First-principles data

lanthanum borate [#63] by DFT-r2SCAN => elastic constant (C44) 85.3 GPa, elastic constant (C55) 75.1 GPa, elastic constant (C66) 61.9 GPa
BaMgAu2Al2 [#164] by DFT-r2SCAN => interband ε2 (0.5 eV) 15, interband ε2 (0.75 eV) 26, interband ε2 (1 eV) 25, interband ε2 (1.25 eV) 14, interband ε2 (1.5 eV) 18, interband ε2 (2 eV) 14
SrMg2PtZn [#107] by DFT-r2SCAN => states at the Fermi level per eV per atom of its element (Sr 4d) 0.58, states at the Fermi level per eV per atom of its element (Pt 5d) 0.14, states at the Fermi level per eV per atom of its element (Zn 3d) 0.007
Sc8IrGa3 [P63mc] by DFT-r2SCAN => field gradient Vzz (Ga) 4.06 ×10²¹ V/m², field gradient's asymmetry (Ga) 0.30, quadrupole coupling size (Ga) 16.8 MHz, highest NQR line (Ga) 8.53 MHz
Pb6Cd4Se4TeS5 [Pm], -4.5% uniaxial strain along [100] by DFT-HSE06 => calculated band gap 0.99 eV
WReTe4 [Pmmn] by DFT (LDA) => density of states within about 0.4 eV of the Fermi level 0.361 states/eV per atom
Na3TeF [#221], -2.4% biaxial strain in the (001) plane, other dimensions held by DFT-HSE06 => lowest optical phonon at the zone centre (negative if imaginary) 116.5 cm⁻¹
Mn3TiO6 [#1] by r2SCAN+U => electron density of states mass 2.8 m_e, effective density of conduction states at 300 K 1.2e+20 per cm³, distance to the next conduction band of its spin 0.21 eV, distance to the conduction bottom of the other spin 1.62 eV, hole mass 4.0 m_e, hole density of states mass 3.6 m_e
Zr3VTe8 [#166] by r2SCAN+D3(BJ) => density of states within about 0.4 eV of the Fermi level 0.391 states/eV per atom, spin polarisation near the Fermi level 45.06 %, largest spin moment on one atom 1.869 μB
CaAl2S3 [#12] by DFT-r2SCAN => shear modulus 17 GPa, Young's modulus 46 GPa
Cd2SbAs [Pca21], (100) surface by r2SCAN+rVV10 => surface energy 0.62 J/m²
TaOsRh2 [P4/mmm] by MACE-MPA-0 (machine-learned potential) => lowest optical phonon at the zone centre (negative if imaginary) 104.4 cm⁻¹